First-principles data

r2SCAN meta-GGA predicts that CoPd [P4/mmm] has a mean interband ε2 from 800 to 2500 nm of 36. r2SCAN+rVV10 gives SrRhBi [#11] a mean interband ε2 from 800 to 2500 nm of 19. r2SCAN+rVV10 predicts that antiperovskite Pr3InN [#221] has a mean interband ε2 from 800 to 2500 nm of 11. r2SCAN meta-GGA gives KRh2SbP [#107] a mean interband ε2 from 800 to 2500 nm of 8.3. r2SCAN meta-GGA predicts that Ca2PdSi2 [#127] has a mean interband ε2 from 800 to 2500 nm of 15. r2SCAN meta-GGA gives Sr4MgZn2 [#166] a mean interband ε2 from 800 to 2500 nm of 34. r2SCAN meta-GGA predicts that La4Pd5Pt2 [#10] has a mean interband ε2 from 800 to 2500 nm of 24. r2SCAN meta-GGA gives Nb5As4 [#87] a mean interband ε2 from 800 to 2500 nm of 37. r2SCAN meta-GGA predicts that LaRhPb [#189] has a mean interband ε2 from 800 to 2500 nm of 25. r2SCAN meta-GGA gives La4CoSnBi [#63] a mean interband ε2 from 800 to 2500 nm of 22. r2SCAN meta-GGA predicts that Fe3Ge [#139] has a mean interband ε2 from 800 to 2500 nm of 23. r2SCAN meta-GGA predicts that Hf2PtAu3 [#99] has a mean interband ε2 from 800 to 2500 nm of 12.